First-principles data

Calculations on K<sub>2</sub>MnCr<sub>2</sub>Te<sub>6</sub> [C2/m, #12] with r²SCAN+rVV10 yield an energy above the convex hull of 27 meV per atom, a cohesive energy of 3.21 eV atom⁻¹, a Fermi-level density of states of 0.21 per eV per atom, a band value of the electronic specific heat coefficient of 5.4 mJ/(mol K²), a D<sub>calc</sub> of 4.90 g/cm³ and an energy of formation including the spin-orbit interaction of -0.682 eV atom⁻¹.

With DFT-r2SCAN, we obtain for LaNiIrAs<sub>2</sub> [P4/nmm, #129] an energy above the convex hull of 10 meV per atom, a cohesive energy of 5.19 eV atom⁻¹, a Fermi-level density of states of 0.28 per eV per atom, a band value of the electronic specific heat coefficient of 3.35 mJ/(mol K²), a D<sub>calc</sub> of 10.2 g/cm³ and an energy of formation including the spin-orbit interaction of -0.896 eV atom⁻¹.

With DFT-r2SCAN, we obtain for EuCuSn<sub>2</sub> [Cmcm, #63] an energy above the convex hull of 0.0 meV per atom, a cohesive energy of 3.64 eV atom⁻¹, a Fermi-level density of states of 0.46 per eV per atom, a band value of the electronic specific heat coefficient of 4.28 mJ/(mol K²), a D<sub>calc</sub> of 7.70 g/cm³ and an energy of formation including the spin-orbit interaction of -0.488 eV atom⁻¹.

Calculations on Ca<sub>2</sub>NiZn<sub>3</sub>Ge<sub>4</sub> [P-4m2, #115] with DFT-r2SCAN yield an energy above the convex hull of 63 meV per atom, a cohesive energy of 3.25 eV atom⁻¹, a Fermi-level density of states of 0.38 per eV per atom, a band value of the electronic specific heat coefficient of 9.1 mJ/(mol K²) and a D<sub>calc</sub> of 5.67 g/cm³.

With DFT-r2SCAN, we obtain for CaCu6Ge2 [P4/mmm] an energy above the convex hull of 48 meV per atom, a cohesive energy of 3.87 eV atom⁻¹, a Fermi-level density of states of 0.28 per eV per atom, a band value of the electronic specific heat coefficient of 5.85 mJ/(mol K²) and a D<sub>calc</sub> of 7.10 g/cm³.

Calculations on La<sub>2</sub>Pd<sub>4</sub>CuAs<sub>3</sub> [P-4m2, #115] with DFT-r2SCAN yield an energy above the convex hull of 40 meV per atom, a cohesive energy of 4.61 eV atom⁻¹, a Fermi-level density of states of 0.36 per eV per atom, a band value of the electronic specific heat coefficient of 8.4 mJ/(mol K²) and a D<sub>calc</sub> of 8.59 g/cm³.

Calculations on CaY<sub>2</sub>Pd<sub>3</sub>Al<sub>3</sub> [Amm2, #38] with DFT-r2SCAN yield an energy above the convex hull of 37 meV per atom, a cohesive energy of 4.54 eV atom⁻¹, a Fermi-level density of states of 0.58 per eV per atom, a band value of the electronic specific heat coefficient of 12.24 mJ/(mol K²) and a D<sub>calc</sub> of 5.71 g/cm³.

With DFT-r2SCAN, we obtain for SrLaY<sub>2</sub>Fe [P4/mmm, #123] an energy above the convex hull of 193 meV per atom, a cohesive energy of 3.54 eV atom⁻¹, a Fermi-level density of states of 0.81 per eV per atom, a band value of the electronic specific heat coefficient of 9.50 mJ/(mol K²) and a D<sub>calc</sub> of 4.48 g/cm³.